Calculated properties

formula  symmetry  theory  unit cell volume (16 atoms) [Å³]
tetragonal MgCu2HfTe4  I-42m  PET-OMat-S (machine-learned potential)  486.7